First-principles data

We ran GFN1-xTB (tight binding) on Sn6SiGe3 (space group Imm2) and found that its unit cell volume is 571.0 Å³, its number of atoms in the cell is 20 and its volume per atom is 28.55 Å³.
When NbS (space group P-6m2) is calculated with DFT (r2SCAN), the cell volume (2 atoms) is 31.26 Å³ and the volume per atom is 15.63 Å³.
We ran DFT (PBEsol) on TaV2Ni6Cd3 (space group Cmmm) and found that its conventional cell volume is 321.0 Å³ and its number of atoms in the cell is 24.
When Y2Co15Cu2 (space group R-3m) is calculated with DFT (r2SCAN), the unit cell volume (hexagonal axes) is 727.9 Å³ and the number of atoms in the cell is 57.
We ran BEEF-vdW on CaMgAu2Ga (space group I-4m2) and found that its unit cell volume (10 atoms) is 224.2 Å³.
When Ag3AuIn8 (space group P422) is calculated with DFT (PBEsol), the conventional cell volume is 260.7 Å³, the number of atoms in the cell is 12 and the volume per atom is 21.73 Å³.
When PtRhAl2 (space group Fm-3m) is calculated with PET-OMAD-S (machine-learned potential), the unit cell volume (Z = 4) is 218.5 Å³.
When C-type La2O3 is calculated with DFT (PBEsol), the volume of the unit cell is 1436 Å³, the number of formula units Z is 16 and the volume per atom is 17.94 Å³.
We ran HSE06+D3 on wurtzite AlSb and found that its conventional cell volume (4 atoms) is 112.6 Å³.
We ran DFT (r2SCAN) on Cs3SiF7 (space group P4/mbm) and found that its cell volume V is 420.9 Å³ and its number of formula units Z is 2.
We ran SevenNet-0 (machine-learned potential) on Au3Ag3In2Sn (space group P3m1) and found that its unit cell volume is 213.5 Å³ and its number of formula units Z is 1.
We ran DFT (r2SCAN) on Ba2As (space group I4/mmm) and found that its cell volume V (12 atoms) is 455.6 Å³ and its volume per atom is 37.96 Å³.
When In4As2PSb (space group I-4) is calculated with MS1, the unit cell volume (16 atoms) is 472.8 Å³.
We ran DFT (r2SCAN) on Na2LiSb (space group P6_3/mmc) and found that its unit-cell volume (8 atoms) is 205.6 Å³ and its volume per atom is 25.70 Å³.
We ran DFT (r2SCAN) on RuIrSb2Te2 (space group P2_1) and found that its volume of the unit cell is 268.0 Å³ and its number of atoms in the cell is 12.
We ran SevenNet-0 (machine-learned potential) on YGaO2Te (space group P4mm) and found that its cell volume (Z = 1) is 97.27 Å³ and its volume per atom is 19.45 Å³.
When LuVCd (space group I4mm) is calculated with DFT (PBEsol) (remark: not the ground state), the cell volume V (6 atoms) is 123.5 Å³.
We ran HSE06+D3 on chalcopyrite CdGeAs2 (space group I-42d) and found that its unit cell volume is 388.0 Å³ and its number of formula units Z is 4.
We ran optB88-vdW on CuIr3 (space group Cmmm) and found that its unit cell volume (8 atoms) is 113.2 Å³.
When Co2NiRu5Ge2Si6 (space group P1) is calculated with DFT (PBEsol), the cell volume is 199.5 Å³ and the number of formula units Z is 1.
When KBiTiO4 (space group P21/c) is calculated with DFT (r2SCAN), the cell volume is 405.7 Å³, the number of atoms in the cell is 28 and the volume per atom is 14.49 Å³.
We ran DFT (r2SCAN) on ScTi2N2 (space group P-3m1) and found that its conventional cell volume is 60.45 Å³ and its number of atoms in the cell is 5.
We ran DFT (PBEsol) on Mo (space group Im-3m) and found that its cell volume V is 30.68 Å³, its number of atoms in the cell is 2 and its volume per atom is 15.34 Å³.
We ran optB86b-vdW on RbCd2BO3Cl2 (space group R32) and found that its volume of the unit cell (hexagonal axes) is 680.0 Å³ and its number of formula units Z is 3.